HgTlRbCl$_{4}$ (P2$_{1}$/m) by r²SCAN+rVV10 shifted to the HSE06 gap → long-wavelength limit of the optical refractive index n$_{∞}$ 1.85, ε$_{∞}$ 3.41, refractive index at 589 nm 1.90, optical anisotropy Δn in the long-wavelength limit 0.105, optical birefringence at 589 nm 0.115, V-number 25
BaSr2MgSi2O8 (P-3m1) by r²SCAN shifted to the HSE06 gap → long-wavelength limit of the optical refractive index n$_{∞}$ 1.74, ε$_{∞}$ 3.04, refractive index at 589 nm 1.76, optical anisotropy Δn in the long-wavelength limit 0.033, optical birefringence at 589 nm 0.035, V-number 62
pyrochlore Tc$_{2}$Nd$_{2}$O$_{7}$ by r²SCAN shifted to the HSE06 gap (remark: 4f levels left out) → long-wavelength limit of the optical refractive index n$_{∞}$ 2.30, ε$_{∞}$ 5.30, refractive index at 589 nm 2.41, V-number 13, energy at which direct absorption first reaches 1 per micrometre 3.05 eV, calculated E$_{onset}$ − E$_{g}$ 0.22 eV
Pa$_{2}$MgRb$_{2}$Se$_{6}$ (C2/m) by r²SCAN+rVV10 shifted to the HSE06 gap → long-wavelength limit of the optical refractive index n$_{∞}$ 2.15, ε$_{∞}$ 4.61, refractive index at 589 nm 2.26, optical anisotropy Δn in the long-wavelength limit 0.157, optical birefringence at 589 nm 0.222, energy at which direct absorption first reaches 1 per micrometre 2.31 eV
MnZn$_{2}$Br$_{8}$ (C2/m) by r²SCAN+U+rVV10 shifted to the HSE06 gap → long-wavelength limit of the optical refractive index n$_{∞}$ 3.49, ε$_{∞}$ 12.1, optical anisotropy Δn in the long-wavelength limit 0.907, optical birefringence at 589 nm 1.682, energy at which direct absorption first reaches 1 per micrometre 0.72 eV
TlCs$_{2}$Sb (Imm2) by r²SCAN+rVV10 shifted to the HSE06 gap → long-wavelength limit of the optical refractive index n$_{∞}$ 3.22, ε$_{∞}$ 10.4, refractive index at 589 nm 2.58, optical anisotropy Δn in the long-wavelength limit 1.073, optical birefringence at 589 nm 0.909, energy at which direct absorption first reaches 1 per micrometre 0.89 eV
LiPuO$_{6}$As (P$\bar{1}$) by r²SCAN shifted to the HSE06 gap → long-wavelength limit of the optical refractive index n$_{∞}$ 1.82, ε$_{∞}$ 3.33, refractive index at 589 nm 1.86, optical anisotropy Δn in the long-wavelength limit 0.069, optical birefringence at 589 nm 0.057, V-number 27
Hf$_{3}$N$_{4}$ (R$\bar{3}$m) by r²SCAN shifted to the HSE06 gap → long-wavelength limit of the optical refractive index n$_{∞}$ 2.84, ε$_{∞}$ 8.04, refractive index at 589 nm 3.00, optical anisotropy Δn in the long-wavelength limit 0.190, optical birefringence at 589 nm 0.210, energy at which direct absorption first reaches 1 per micrometre 2.72 eV
InBeF$_{5}$ (C2/c) by r²SCAN shifted to the HSE06 gap → long-wavelength limit of the optical refractive index n$_{∞}$ 1.40, ε$_{∞}$ 1.96, refractive index at 589 nm 1.41, optical anisotropy Δn in the long-wavelength limit 0.005, optical birefringence at 589 nm 0.006, V-number 96
AgRbSe (P$\bar{6}$m2) by r²SCAN+rVV10 shifted to the HSE06 gap → long-wavelength limit of the optical refractive index n$_{∞}$ 2.46, ε$_{∞}$ 6.06, refractive index at 589 nm 2.45, optical anisotropy Δn in the long-wavelength limit 0.639, optical birefringence at 589 nm 0.518, energy at which direct absorption first reaches 1 per micrometre 1.14 eV
C8H10Cl2O2Ru (P-1) by r²SCAN+rVV10 shifted to the HSE06 gap → long-wavelength limit of the optical refractive index n$_{∞}$ 1.86, ε$_{∞}$ 3.45, refractive index at 589 nm 1.90, optical anisotropy Δn in the long-wavelength limit 0.121, optical birefringence at 589 nm 0.146, V-number 26
T′-phase Pr2CuO4 by r²SCAN shifted to the HSE06 gap → long-wavelength limit of the optical refractive index n$_{∞}$ 2.26, ε$_{∞}$ 5.12, refractive index at 589 nm 2.45, optical anisotropy Δn in the long-wavelength limit 0.431, optical birefringence at 589 nm 0.652, energy at which direct absorption first reaches 1 per micrometre 3.04 eV